{"compound": "orthorhombic ScCoH₃", "space_group": "Cmcm", "method": "LDA", "unit cell volume (20 atoms) [Å³]": 145.4}
{"compound": "quartz (SiO₂)", "space_group": "P3₂21", "method": "LDA", "cell volume [Å³]": 110.9, "number of atoms in the cell": 9}
{"compound": "orthorhombic Hg₃SeTe₂", "space_group": "Pmm2", "method": "Stillinger-Weber (force field)", "unit cell volume (12 atoms) [Å³]": 381.2}
{"compound": "Ti2MnIn", "space_group": "P4/mmm", "method": "MS-B86bl", "unit cell volume [Å³]": 63.70, "number of formula units Z": 1}
{"compound": "triclinic BiCuP₂S₆", "space_group": "P1̄", "method": "r2SCAN+rVV10", "cell volume V (Z = 2) [Å³]": 432.6, "volume per atom [Å³]": 21.63}
{"compound": "rhombohedral BaPbBr", "space_group": "R3̄m", "method": "vdW-DF-cx", "unit cell volume (hexagonal axes, 18 atoms) [Å³]": 668.0}
{"compound": "trigonal BAl₃N₄", "space_group": "P3m1", "method": "CHGNet 0.3.0 (machine-learned potential)", "unit cell volume (Z = 1) [Å³]": 75.75, "volume per atom [Å³]": 9.469}
{"compound": "triclinic La₃Cu₂₈TiO₄₈", "space_group": "P1", "method": "r2SCAN+U", "unit cell volume [Å³]": 772.0, "number of atoms in the cell": 80}
{"compound": "orthorhombic YGaGeO₅", "space_group": "Pbam", "method": "r²SCAN", "unit-cell volume (32 atoms) [Å³]": 352.6}
{"compound": "monoclinic Ra₂HOAt", "space_group": "C2/m", "method": "r2SCAN+rVV10", "unit cell volume (Z = 4) [Å³]": 630.2}
{"compound": "trigonal InSbNAs", "space_group": "P3m1", "method": "r²SCAN", "volume of the unit cell (4 atoms) [Å³]": 90.45}
{"compound": "cubic KBa₃", "space_group": "Fm3̄m", "method": "LDA", "unit cell volume [Å³]": 905.2, "number of formula units Z": 4, "volume per atom [Å³]": 56.57}
{"compound": "Si3C", "space_group": "P-3m1", "method": "r²SCAN", "unit cell volume (Z = 2) [Å³]": 117.7}
{"compound": "tetragonal Sr₂ZrTiO₆", "space_group": "P4/mcc", "method": "PBEsol", "volume of the unit cell (20 atoms) [Å³]": 255.3}
{"compound": "rhombohedral Li₄Mo₃O₈", "space_group": "R3m", "method": "r2SCAN+U", "volume of the conventional unit cell (hexagonal axes) [Å³]": 428.8, "number of formula units Z": 3}
{"compound": "tetragonal HgAu₂S₂", "space_group": "P4₁", "method": "r2SCAN+rVV10", "cell volume V [Å³]": 462.0, "number of atoms in the cell": 20}
{"compound": "monoclinic NaLu₂NF₄", "space_group": "C2/c", "method": "r²SCAN", "cell volume (32 atoms) [Å³]": 458.2}
{"compound": "Rb2Sn2Te3", "space_group": "I213", "method": "PBE", "cell volume [Å³]": 1451, "number of atoms in the cell": 28}
{"compound": "hexagonal Zr₂S", "space_group": "P6₃/mmc", "method": "PBEsol", "unit cell volume (6 atoms) [Å³]": 118.4, "volume per atom [Å³]": 19.73}
{"compound": "trigonal Sn₂Si₃GeC₄", "space_group": "P3m1", "method": "PBE", "cell volume [Å³]": 148.7, "number of formula units Z": 1, "volume per atom [Å³]": 14.87}
{"compound": "CaCdSi", "space_group": "P63/mmc", "method": "HSE06", "volume of the conventional unit cell [Å³]": 142.4, "number of atoms in the cell": 6, "volume per atom [Å³]": 23.73}
{"compound": "hexagonal Ga₂AlAs₃", "space_group": "P6₃mc", "method": "PBE", "unit cell volume [Å³]": 284.3, "number of formula units Z": 2}
{"compound": "trigonal SrZnAsH", "space_group": "P3m1", "method": "LDA+U", "conventional cell volume [Å³]": 68.02, "number of atoms in the cell": 4}
{"compound": "orthorhombic RuAu₃", "space_group": "Cmmm", "method": "r²SCAN", "unit cell volume (Z = 2) [Å³]": 132.1}